Formula & Space group & Functional & Remark & Result \\
\hline
CaNb₃O₆ & Immm, orthorhombic & r²SCAN & - & total spin moment per formula unit 0.00 μB \\
Mn2AsCl & P-6m2 & r²SCAN+rVV10 & - & total spin moment 0.00 μB per formula unit \\
ErOs₂ & Fd-3m, cubic & r²SCAN & other calculations of this phase find no net moment & total spin moment per formula unit 2.80 μB \\
K₆Ir₂O₉ & Pmmn, orthorhombic & r²SCANh & - & net moment 0.00 μB/formula unit \\
Fe₄PdNi₅ & Pmmm, orthorhombic & BEEF-vdW & another spin order may be lower & net magnetic moment 14.41 μB per formula unit \\
Co₂GaS₃Cl & Cm, monoclinic & r²SCAN & - & net magnetic moment 0.00 μB per formula unit \\
Rb2UF6 & P-62m & r²SCAN & another spin order may be lower & net moment 2.00 μB/formula unit \\
Sc₂MnGe₂ & P4/mbm, tetragonal & HSE & not the ground state & total magnetic moment 4.17 μB per formula unit \\
CuSn₂As₃ & Cc, monoclinic & r²SCAN+rVV10 & - & magnetic moment per formula unit 0.00 μB \\
HfTi₄As₃ & Pnma, orthorhombic & r²SCAN & - & magnetic moment 0.00 μB per formula unit \\
LiCdGa₄ & P-6m2, hexagonal & r²SCAN & - & magnetic moment per formula unit 0.00 μB \\
Y₄Mn₃Re₃Ni₂Si₈ & I-42m, tetragonal & vdW-DF2 & another spin order may be lower & magnetic moment 6.09 μB per formula unit \\
VSnS4 & C2/m & HSE06+D3(BJ) & another spin order may be lower & magnetic moment per formula unit 1.00 μB \\
Ba₃WO₅I₂ & Imm2, orthorhombic & r²SCAN & - & net magnetic moment 0.00 μB per formula unit \\
inverse Heusler Mn₂CoSi & - & GGA-PBEsol & - & magnetic moment 3.00 μB/formula unit \\
Sr₂MgO₂Br₂ & I4/mmm, tetragonal & r²SCAN+rVV10 & - & magnetic moment 0.00 μB per formula unit \\
LiSrVF₆ & P-31c, trigonal & r²SCAN+U & - & net magnetic moment 2.00 μB per formula unit \\
K₃₁Ga₁₁Te₁₂ & P3, trigonal & r²SCAN & - & total spin moment 0.00 μB/formula unit \\
RuFeCoGa & F-43m, cubic & HSE & - & magnetic moment 4.74 μB/formula unit \\
NbRh₃ & Pm-3m, cubic & r²SCAN & - & magnetic moment 0.00 μB per formula unit \\
BeGa2Te4 & I-4 & r²SCAN+rVV10 & - & total magnetic moment 0.00 μB/formula unit \\
La₂FeC₂ & Pnma, orthorhombic & r²SCAN & - & total magnetic moment 0.00 μB per formula unit \\
copper silver sulfide & Pbcm, orthorhombic & r²SCANh & - & total magnetic moment per formula unit 0.00 μB \\
TaNbSe & P4/nmm & r²SCAN+rVV10 & - & magnetic moment 0.00 μB/formula unit \\